Computed values

* I-42d CuAlTe2(110) with a R-3 Ba2BiSbO6(11-20) overlayer: r2SCAN+rVV10 W_sep 1.02 J m-2, minimum interfacial distance 1.72 Å, interfacial dipole -0.25 eV
* P4_2/mnm MgF2(110) with a Fd-3m Si(110) overlayer: r2SCAN+rVV10 W_sep 0.75 J m-2, minimum interfacial distance 1.81 Å, interfacial dipole 0.50 eV
* F-43m GaN(111)A with a P6_3/mmc Ti3AlC2(0001) overlayer: r2SCAN+rVV10 (remark: this method failed a lab check: work of separation) W_sep 4.75 J m-2
* W(110) on N-ended Ti3AlN(111) (antiperovskite structure): r2SCAN+rVV10 W_sep 4.86 J m-2, metal–substrate work of adhesion W_a (not exceeding 2σ_metal) 4.86 J m-2, equilibrium contact angle 76 deg, film–substrate separation 1.25 Å
* F-43m BeSe(110) on I41/a SrZnF4(112): r2SCAN+rVV10 W_sep 1.13 J m-2, minimum interfacial distance 1.53 Å, interfacial dipole 0.79 eV
* C2/c Nb2O5(100) with a P-4m2 AlInP2(100) [zincblende (110)] overlayer: r2SCAN+rVV10 W_sep 0.83 J m-2, minimum interfacial distance 1.71 Å, interfacial dipole -0.18 eV
* P-1 HfZrO4(001) [baddeleyite (001)] with a Pbcn Rh2O3(100) overlayer: r2SCAN+rVV10 W_sep 2.75 J m-2, minimum interfacial distance 1.98 Å, interfacial dipole -0.247 eV
* P-1 Ca2V2O7(101) with a P4_2/nmc ZrO2(001) overlayer: r2SCAN+rVV10 W_sep 0.870 J m-2, minimum interfacial distance 2.10 Å, interfacial dipole 1.82 eV
* Fm-3m K2Se(111) on Fm-3m BaS(100): r2SCAN+rVV10 W_sep 0.359 J m-2, minimum interfacial distance 3.06 Å, interfacial dipole -1.05 eV
* Bi(0001) in contact with Ta-terminated TaN(10−12) (tungsten carbide type): r2SCAN+rVV10 W_sep 2.18 J m-2, metal–substrate work of adhesion W_a (not exceeding 2σ_metal) 0.622 J m-2, equilibrium contact angle 0 deg, film–substrate separation 1.92 Å
* I4/mmm ZrH2(101) on R3m GeTe(11-20): r2SCAN+rVV10 (remark: this method failed a lab check: work of separation) W_sep 1.23 J m-2
* I4/mcm CsN3(110) with a P-6m2 WN(10-10) overlayer: r2SCAN+rVV10 (remark: this method failed a lab check: work of separation) W_sep 0.22 J m-2
* Co(0001) in contact with scheelite-type SrMoO4(001): r2SCAN+rVV10 (remark: this method failed a lab check: a work of adhesion's change between two substrates) W_sep 0.88 J m-2, metal–substrate work of adhesion W_a (not exceeding 2σ_metal) 0.88 J m-2, equilibrium contact angle 131 deg
* P-3m1 TiTe2(0001) on F-43m ZnS(110), fit 3: r2SCAN+rVV10 (remark: this method failed a lab check: work of separation) W_sep 0.229 J m-2
* Cmce Ga(001) with a P-6m2 WN(0001) overlayer: r2SCAN+rVV10 W_sep 3.81 J m-2, minimum interfacial distance 2.61 Å, work function of WN minus that of Ga 1.03 eV
* F-43m AlP(110) with a Pnma MoO3(100) overlayer: r2SCAN+rVV10 W_sep 0.997 J m-2, minimum interfacial distance 1.67 Å, interfacial dipole 1.21 eV
* Fm-3m Cu(100) with a Pm-3m CuAu3(100) overlayer, coincidence cell 3: r2SCAN+rVV10 W_sep 3.19 J m-2, minimum interfacial distance 2.43 Å, work function of CuAu3 minus that of Cu 0.343 eV
* F-43m AlAs(110) with a P-3m1 Ni2In3(10-10) overlayer: r2SCAN+rVV10 (remark: this method failed a lab check: work of separation) W_sep 1.40 J m-2
* Ca(111) in contact with lithium metasilicate-type Li2SiO3(100): r2SCAN+rVV10 (remark: this method failed its lab check) W_sep 0.56 J m-2, metal–substrate work of adhesion W_a (not exceeding 2σ_metal) 0.56 J m-2, equilibrium contact angle 91 deg
* P-4m2 Si3Ge(110) [diamond structure (100)] with a P6_3/mmc WSe2(0001) overlayer: r2SCAN+rVV10 W_sep 0.32 J m-2, minimum interfacial distance 2.79 Å, interfacial dipole -0.61 eV
* Pnnm Pd2B(101) on I4/mmm RbAgO(101): r2SCAN+rVV10 (remark: this method failed a lab check: work of separation) W_sep 0.94 J m-2
* F-43m InP(110) with a R-3m Sr3P2O8(01-12) overlayer: r2SCAN+rVV10 W_sep 0.495 J m-2, minimum interfacial distance 2.31 Å, interfacial dipole -1.46 eV
* R-3m KLaS2(0001) with a R-3 MgTiO3(0001) overlayer: r2SCAN+rVV10 W_sep 0.89 J m-2, minimum interfacial distance 2.46 Å, interfacial dipole 1.93 eV
* I4_122 CdAs2(110) with a Pnma GeSe(100) overlayer: r2SCAN+rVV10 W_sep 0.743 J m-2, minimum interfacial distance 2.66 Å, interfacial dipole 0.571 eV